HSE06 gives SrCaSnPbTe4 (P2/m, monoclinic) a SrCaSn2Te4–SrCaPb2Te4 mixing energy (P2/m endmembers as reference) of -2.325 meV/atom.